Ta2Ge in P-62m / DFT (r2SCAN) / volume of the unit cell: 151.6 Å³ / number of atoms in the cell: 9
VTa2CN2 in P3m1 / PET-MAD-S 1.6 (machine-learned potential) / volume of the unit cell (6 atoms): 61.80 Å³ / volume per atom: 10.30 Å³
Sc6GeS5 in C2/m / DFT (r2SCAN) / volume of the unit cell: 438.5 Å³ / number of atoms in the cell: 24
Zr3Ir2RhAl3 in P-62m / r²SCAN+SOC / volume of the unit cell: 155.2 Å³ / number of formula units Z: 1
wurtzite aluminum antimonide in P63mc / DFT-PBEsol / volume of the unit cell (Z = 2): 117.3 Å³ / volume per atom: 29.32 Å³
LiV3O2F6 in P21/c / PBE+U / volume of the unit cell (Z = 2): 273.6 Å³
Cd5S4Se in R3m / DFT (LDA) / volume of the unit cell (hexagonal axes): 745.5 Å³ / number of formula units Z: 3
NaNbO3 (sodium niobate) in Amm2 / DFT (r2SCAN) / volume of the unit cell (Z = 2): 124.3 Å³
bulk Janus 3R-MoSSe / SevenNet-0+D3(BJ) (machine-learned potential) / volume of the unit cell (hexagonal axes, Z = 3): 166.5 Å³
A-type lutetium oxide in P-3m1 / r²SCAN+D4 / volume of the unit cell: 62.96 Å³ / number of formula units Z: 1 / volume per atom: 12.59 Å³
Sc4As3Se in Pm-3m / TPSS / volume of the unit cell: 163.4 Å³ / number of formula units Z: 1
Mg2CdZn3O6 in P31m / MACE-MPA-0 (machine-learned potential) / volume of the unit cell: 155.6 Å³ / number of atoms in the cell: 12 / volume per atom: 12.96 Å³
GeCdZn4O6 in Cm / SevenNet-l3i5 (machine-learned potential) / volume of the unit cell: 329.0 Å³ / number of atoms in the cell: 24
W8Pt in I4/mmm / DFT-PBEsol / volume of the unit cell (Z = 2): 283.1 Å³ / volume per atom: 15.73 Å³
ordered In0.5Ga0.5S in P-6m2 / r²SCAN+rVV10 / volume of the unit cell: 190.6 Å³ / number of atoms in the cell: 8
Cs3Au2I in C2/c / PET-MAD-S 1.6 (machine-learned potential) / volume of the unit cell (24 atoms): 1214 Å³
SrGeSeS in Cmc21 / r²SCAN+rVV10 / volume of the unit cell (Z = 8): 788.5 Å³
Ca3MgTi2O8 in P21/c / DFT (r2SCAN) / volume of the unit cell: 389.2 Å³ / number of atoms in the cell: 28
HfAuCuZn in F-43m / WC / volume of the unit cell (Z = 4): 250.2 Å³ / volume per atom: 15.64 Å³
YFe3Si2 in P63/mmc / DFT (r2SCAN) / volume of the unit cell (Z = 2): 179.6 Å³
Ba2ZnO3 in Immm / DFT-PBEsol / volume of the unit cell (12 atoms): 205.7 Å³
α-zirconium phosphate (Zr(HPO4)2·H2O) / r²SCAN+rVV10 / volume of the unit cell (Z = 4): 686.1 Å³
Ca3SnH2 in Cmcm / DFT (r2SCAN) / volume of the unit cell: 526.3 Å³ / number of atoms in the cell: 24
Rh2NiSe6 in C2/m / DFT-PBEsol / volume of the unit cell (Z = 2): 329.5 Å³